Calculated properties

| compound | symmetry | method | remark | result |
|---|---|---|---|---|
| ScAg2InO4 | P-3m1 | HSE | - | unit cell volume 114.6 Å³; number of formula units Z 1 |
| CsCuTe | P6_3/mmc | HSEsol | - | unit cell volume 195.5 Å³; number of formula units Z 2 |
| InGaSe3 | R-3 | PBE+D3(BJ) | - | unit cell volume (hexagonal axes, 30 atoms) 715.1 Å³; volume per atom 23.84 Å³ |
| Mg3GeS4 | Pm-3m | r²SCAN+rVV10 | - | unit cell volume 143.9 Å³; number of atoms in the cell 8; volume per atom 17.99 Å³ |
| SnO2 (tin(IV) oxide) | I4/m | SOGGA | - | unit cell volume (Z = 8) 363.5 Å³ |
| Ti2Ge3O10 | P-421m | r²SCAN | - | unit cell volume 292.8 Å³; number of formula units Z 2 |
| BaHBr2 | P2/m | optPBE-vdW | - | unit cell volume 236.6 Å³; number of formula units Z 2 |
| MgHfN2 | R-3m | r²SCAN+rVV10 | - | unit cell volume (hexagonal axes, Z = 3) 133.7 Å³ |
| Ta2CdC | P6_3/mmc | r²SCAN | - | unit cell volume 123.7 Å³; number of atoms in the cell 8 |
| BeCu2BrCl3 | Cm | GGA-PBEsol | - | unit cell volume (Z = 2) 283.9 Å³ |
| Pu4LuCo3 | I4/mcm | r²SCAN | doubtful | unit cell volume 661.3 Å³; number of formula units Z 4 |
| Sr4NiPd3Se8 | C2/m | SevenNet-0 (machine-learned potential) | - | unit cell volume (32 atoms) 834.5 Å³ |